Computed values

tetragonal Pb2Pd (space group I4/mcm, tetragonal) was studied in PET-OMat-S (machine-learned potential), where its unit cell volume equals 293.9 Å³, its number of atoms in the cell equals 12 and its volume per atom equals 24.49 Å³.

Within HSE, rhombohedral Cd3HgS2Se2 (space group R3m, rhombohedral) is found to have a unit-cell volume (hexagonal axes) of 655.6 Å³ and a number of formula units Z of 3.

trigonal Si2SrYZn2 (space group P-3m1, trigonal) was studied in r²SCAN, where its volume of the conventional unit cell equals 129.8 Å³ and its number of atoms in the cell equals 6.

monoclinic S5Sn3 (space group P2_1/m, monoclinic) was studied in r2SCAN+rVV10, where its unit cell volume equals 1528 Å³ and its number of formula units Z equals 8.

monoclinic MgN3WZn (space group Cc, monoclinic) was studied in r²SCAN, where its unit cell volume (24 atoms) equals 300.2 Å³.

monoclinic HfN3W2 (space group P2/m, monoclinic) was studied in GGA-PBE, where its unit-cell volume equals 128.8 Å³ and its number of formula units Z equals 2.

orthorhombic C3PbSi2 (space group Imm2, orthorhombic) was studied in PET-MAD-S 1.6+D3(BJ) (machine-learned potential), where its volume of the conventional unit cell (12 atoms) equals 149.7 Å³ and its volume per atom equals 12.47 Å³.

γ-Ge3N4 (space group Fd-3m) was studied in GGA-PBE, where its volume of the unit cell equals 576.8 Å³, its number of formula units Z equals 8 and its volume per atom equals 10.30 Å³.

trigonal S (space group P3_221, trigonal) was studied in rVV10 (remark: doubtful: it relaxed to a cell whose proportions differ from the given one's by over 8%), where its volume of the unit cell (9 atoms) equals 216.7 Å³.

Within r²SCAN, Ca2MnTaO6 (space group P-1) is found to have a cell volume (Z = 2) of 233.8 Å³.

monoclinic ordered Ge0.75Si0.25O2 (space group Cc, monoclinic) was studied in LDA, where its unit-cell volume (48 atoms) equals 418.1 Å³ and its volume per atom equals 8.711 Å³.

MnP-type MoAs (space group Pnma) was studied in SevenNet-l3i5 (machine-learned potential), where its cell volume (Z = 4) equals 131.6 Å³.

Within GGA-PBEsol, Hf2Ta3Bi4 (space group Cm) is found to have a unit cell volume (Z = 2) of 410.3 Å³.

Within MACE-MPA-0 (machine-learned potential), orthorhombic ordered HfGe0.5Si0.5O4 (space group Cmmm, orthorhombic) is found to have a volume of the unit cell (24 atoms) of 256.1 Å³.

LuTi3N4 (space group Pm-3m) was studied in GGA-PBEsol, where its conventional cell volume equals 81.65 Å³ and its number of atoms in the cell equals 8.

tetragonal CaPRh (space group I4_1md, tetragonal) was studied in TM, where its unit cell volume (12 atoms) equals 226.2 Å³.

Within GGA-PBEsol, triclinic O3VZn (space group P-1, triclinic) is found to have a cell volume (10 atoms) of 136.8 Å³.

Within r²SCAN, orthorhombic BaGeO2 (space group Pbcm, orthorhombic) is found to have a conventional cell volume (16 atoms) of 300.2 Å³.

Within GGA-PBEsol, monoclinic Hg2MgS3 (space group Cm, monoclinic) (remark: doubtful: it relaxed to a cell whose proportions differ from the given one's by over 8%) is found to have a conventional cell volume (12 atoms) of 292.0 Å³.

tetragonal Pd3Sc2Zr (space group P4/mmm, tetragonal) was studied in GGA-PBEsol, where its volume of the unit cell equals 105.2 Å³, its number of formula units Z equals 1 and its volume per atom equals 17.53 Å³.

rhombohedral CaF6Rh (space group R-3m, rhombohedral) was studied in r²SCAN, where its conventional cell volume (hexagonal axes) equals 292.0 Å³ and its number of formula units Z equals 3.

Within r²SCAN, Ba5YO6 (space group C2/m) is found to have a volume of the unit cell of 469.7 Å³, a number of formula units Z of 2 and a volume per atom of 19.57 Å³.

Within SevenNet-l3i5 (machine-learned potential), orthorhombic B2Ta (space group Cmmm, orthorhombic) is found to have a unit cell volume (6 atoms) of 55.54 Å³ and a volume per atom of 9.256 Å³.

Within r²SCAN, monoclinic GaSe2Tl is found to have a unit cell volume (Z = 16) of 1832 Å³.